With PET-MAD-S 1.6 (machine-learned potential), we obtain for TaVO5 (Pm) a unit cell volume of 87.61 Å³, a number of atoms in the cell of 7 and a volume per atom of 12.52 Å³.

Calculations on NiPtBi3 (P2_1/m, #11) with PET-OMAD-S (machine-learned potential) yield a unit cell volume of 229.5 Å³ and a number of formula units Z of 2.

Calculations on Cs2LiAlCl6 (Fm-3m) with r2SCAN meta-GGA yield a unit cell volume of 1030 Å³ and a number of atoms in the cell of 40.

With r2SCAN meta-GGA, we obtain for HfTi3C2 (R-3m) a unit cell volume (hexagonal axes) of 504.0 Å³ and a number of formula units Z of 6.

With r2SCAN+rVV10, we obtain for CsSr2PuCl8 (Pmmm) a unit cell volume (12 atoms) of 355.4 Å³.

With r2SCAN meta-GGA, we obtain for Pt2InSn2 (P6_3mc, #186) a unit cell volume of 213.8 Å³ and a number of formula units Z of 2.

With GGA-PBE, we obtain for Co3Cu2Si (P4_332, #212) a unit cell volume of 284.6 Å³ and a number of formula units Z of 4.

Calculations on Tl6Al4Ga2S3Se9 (Cm) with PBE+D3(BJ) yield a unit cell volume of 1291 Å³ and a number of atoms in the cell of 48.

Calculations on HfPdCuIn (F-43m, #216) with r2SCAN meta-GGA yield a unit cell volume of 268.7 Å³, a number of formula units Z of 4 and a volume per atom of 16.80 Å³.

With r2SCAN+rVV10, we obtain for Pb2FeWO6 (P2_1/c, #14) a unit cell volume of 251.6 Å³ and a number of atoms in the cell of 20.

With r2SCAN+rVV10, we obtain for RbAgPuBr6 (P-31c, #163) a unit cell volume of 664.9 Å³ and a number of atoms in the cell of 18.

With GFN1-xTB (tight binding), we obtain for α-Sn (Fd-3m) a unit cell volume (8 atoms) of 275.4 Å³ and a volume per atom of 34.42 Å³.

With r2SCAN meta-GGA, we obtain for rock-salt RbF a unit cell volume of 179.0 Å³, a number of formula units Z of 4 and a volume per atom of 22.37 Å³.

With GGA-PBEsol, we obtain for TiAl (Pmma) a unit cell volume of 63.08 Å³ and a number of atoms in the cell of 4.

With SevenNet-0 (machine-learned potential), we obtain for BaPdCdCu (F-43m, #216) a unit cell volume of 378.3 Å³ and a number of atoms in the cell of 16.

Calculations on V2MoO7 (Fmmm, #69) with r2SCAN+U+rVV10 yield a unit cell volume of 1466 Å³, a number of atoms in the cell of 120 and a volume per atom of 12.22 Å³.

Calculations on Ca6MgZrIr (P4/nmm) with r2SCAN meta-GGA yield a unit cell volume (Z = 2) of 635.2 Å³ and a volume per atom of 35.29 Å³.

With r2SCAN meta-GGA, we obtain for Ca2AgIn (Pmma, #51) a unit cell volume (Z = 2) of 213.0 Å³.

Calculations on GeSSe (P3m1, #156) with PBE+D3(BJ) yield a unit cell volume of 62.28 Å³ and a number of atoms in the cell of 3.

Calculations on CaAuIn2 (Cmcm, #63) with optB86b-vdW yield a unit cell volume (16 atoms) of 377.0 Å³.

With GGA-PBEsol, we obtain for Al4PAs3 (P3m1, #156) a unit cell volume of 177.7 Å³, a number of formula units Z of 1 and a volume per atom of 22.21 Å³.

Calculations on BaZnO2 (Cmcm, #63) with GGA-PBEsol yield a unit cell volume of 242.2 Å³ and a number of formula units Z of 4.

With r2SCAN+U, we obtain for FeAsO4 (P-1, #2) a unit cell volume (Z = 2) of 164.9 Å³.

With TPSS, we obtain for rock-salt ZrN a unit cell volume of 96.83 Å³, a number of formula units Z of 4 and a volume per atom of 12.10 Å³.

With r2SCAN meta-GGA, we obtain for Ti3Al2 (R-3m, #166) a unit cell volume (hexagonal axes, Z = 3) of 247.5 Å³.

Calculations on h-MgO (P63/mmc) with TPSSh yield a unit cell volume of 44.34 Å³ and a number of formula units Z of 2.

Calculations on La6AlSi2 (Immm, #71) with r2SCAN meta-GGA yield a unit cell volume (36 atoms) of 1107 Å³.

Calculations on Cu2Ga2Sn (P-3m1, #164) with r2SCAN meta-GGA yield a unit cell volume (Z = 1) of 87.17 Å³.

With r2SCAN meta-GGA, we obtain for Sc2RuAl (Fm-3m, #225) a unit cell volume (Z = 4) of 283.2 Å³.

With r2SCAN+U, we obtain for LiCuFe4O8 (P4_32_12, #96) a unit cell volume (56 atoms) of 571.2 Å³ and a volume per atom of 10.20 Å³.

With Stillinger-Weber (force field), we obtain for ordered Hg0.5Zn0.5Te (R3m, #160) a unit cell volume (hexagonal axes, 12 atoms) of 370.6 Å³ and a volume per atom of 30.88 Å³.

Calculations on Zn4SnSSe4 (R3m) with GGA-PBEsol yield a unit cell volume (hexagonal axes) of 575.4 Å³, a number of atoms in the cell of 30 and a volume per atom of 19.18 Å³.